Simulation summary

According to r2SCAN meta-GGA, rutile-type IrO₂ has an electronic DOS in a window of about ±0.2 eV centered on the Fermi energy of 0.473 states/eV per atom, a direction-averaged Drude plasma frequency of 3.921 eV, a ħω_p,ab of 4.249 eV, an intraband plasma energy for polarisation parallel to the c axis of 3.164 eV, a direction-averaged ρλ of 11.96 10⁻¹⁶ Ω m² and a bulk resistivity × MFP, basal plane of 10.60 10⁻¹⁶ Ω m². According to PW91, Ti3VC2N2 in Cm (-1.2% biaxial strain in the (001) plane) has an electronic DOS in a window of about ±0.2 eV centered on the Fermi energy of 0.433 states/eV per atom, a strain energy Es of 5.363 meV/atom and an average in-plane stress (tensile positive) of -7.597 GPa. According to r2SCAN meta-GGA, CaF2-type CoSi₂ (-3% uniaxial strain along [001], other dimensions held) has an electronic DOS in a window of about ±0.2 eV centered on the Fermi energy of 0.311 states/eV per atom, an average Fermi velocity of 7.978 10⁵ m/s, a direction-averaged Drude plasma frequency of 6.686 eV, a ħω_p,ab of 6.757 eV, an intraband plasma energy for polarisation parallel to the c axis of 6.542 eV and a direction-averaged ρλ of 9.140 10⁻¹⁶ Ω m². In experiments on unstrained CoSi2 (Fm-3m), the plasma energy is 5.8 eV (optical). At the DFT (PBEsol) level, RuIr intermetallic in P4/mmm, no. 123 (on the lattice of NbIr) shows an electronic DOS in a window of about ±0.2 eV centered on the Fermi energy of 1.147 states/eV per atom and an average Fermi velocity of 5.806 10⁵ m/s. According to DFT (PBE), D022 Al₃V (-2.4% uniaxial strain along [110], other dimensions held) (remark: doubtful) has an electronic DOS in a window of about ±0.2 eV centered on the Fermi energy of 0.190 states/eV per atom. At the rSCAN level, MoWC2 in P-3m1 shows an electronic DOS in a window of about ±0.2 eV centered on the Fermi energy of 0.323 states/eV per atom. At the WC level, IrRhAg2 in P3m1 shows an electronic DOS in a window of about ±0.2 eV centered on the Fermi energy of 0.892 states/eV per atom and an average Fermi velocity of 3.940 10⁵ m/s. At the DFT (PBE) level, Ag in Fm3̄m, no. 225 shows an electronic DOS in a window of about ±0.2 eV centered on the Fermi energy of 0.260 states/eV per atom and an average Fermi velocity of 14.34 10⁵ m/s.